{"formula": "HoPt₅Si", "sg": "P4/mmm", "xc": "r2SCAN meta-GGA", "formation enthalpy [eV/atom]": -1.03}
{"formula": "La₂Rh₂Sn₃", "sg": "C2/m", "xc": "r2SCAN meta-GGA", "formation enthalpy [eV/atom]": -0.78}
{"formula": "ordered Mg₁.₅Zn₀.₅Si", "sg": "Pn-3m", "xc": "DFT (PBEsol)", "formation enthalpy [eV/atom]": -0.07}
{"formula": "Nb₂ZrGeO₈", "sg": "I-42m", "xc": "DFT (PBEsol)", "formation enthalpy [eV/atom]": -2.56}